Calculated properties

When SnCdCl6 in R-3 is calculated with PBEsol, the elastic constant C33 is 54.52 GPa, the elastic constant C44 is 17.84 GPa, the median energy of the optical transitions is 7.298 eV, the Poisson's ratio (Hill average) is 0.262, the longitudinal speed of sound in a polycrystal is 3.458 km/s and the transverse speed of sound in a polycrystal is 1.963 km/s.
We ran PBEsol on ZrAg5 in P-62m and found that its elastic constant C33 is 200.7 GPa, its elastic constant C44 is 25.98 GPa, its Drude plasma energy (mean over directions) is 4.658 eV, its Drude plasma energy (in the basal plane) is 4.952 eV, its Drude plasma energy (along c) is 4.006 eV and its resistivity times mean free path, ρλ (mean over directions) is 11.54 10⁻¹⁶ Ω m².
We ran vdW-DF3-opt2 on sursassite (Mn2Al3Si3O14H3) and found that its elastic constant C33 is 272 GPa, its elastic constant C44 is 59.9 GPa and its elastic constant C66 is 86.8 GPa.
When spinel Cr2CdSe4 in Fd-3m is calculated with LAK, the elastic constant C33 is 91.7 GPa, the elastic constant C44 is 38.3 GPa and the elastic constant C66 is 38.3 GPa.
When Cs2ScBr5 in P4/mmm is calculated with PBEsol, the elastic constant C33 is 44.86 GPa, the elastic constant C44 is 4.85 GPa, the Poisson's ratio (Hill average) is 0.266, the longitudinal speed of sound in a polycrystal is 2.260 km/s, the transverse speed of sound in a polycrystal is 1.275 km/s and the elastic Debye temperature is 124.6 K.
We ran PBEsol on InGaAl5P7 in R3m and found that its elastic constant C33 is 161.4 GPa, its elastic constant C44 is 38.45 GPa, its Poisson's ratio (Hill average) is 0.275, its Vickers hardness (empirical estimate) is 6.638 GPa, its longitudinal speed of sound in a polycrystal is 6.854 km/s and its transverse speed of sound in a polycrystal is 3.816 km/s.
We ran HSE06 on Al2NiRh in P4/mmm and found that its elastic constant C33 is 224.2 GPa, its elastic constant C44 is 119.1 GPa and its Poisson's ratio (Hill average) is 0.297.
We ran r2SCAN on ordered In0.5Ga0.5S in I4/mcm and found that its elastic constant C33 is 118.0 GPa, its elastic constant C44 is 26.70 GPa, its Poisson's ratio (Hill average) is 0.223, its longitudinal speed of sound in a polycrystal is 4.089 km/s, its transverse speed of sound in a polycrystal is 2.442 km/s and its elastic Debye temperature is 283.0 K.
We ran PBEsol on Ag3RuMg4 in P4/mmm and found that its elastic constant C33 is 104.9 GPa, its elastic constant C44 is 60.36 GPa and its Poisson's ratio (Hill average) is 0.324.
When α-WB is calculated with PBEsol, the elastic constant C33 is 610 GPa, the elastic constant C44 is 240 GPa and the elastic constant C66 is 270 GPa.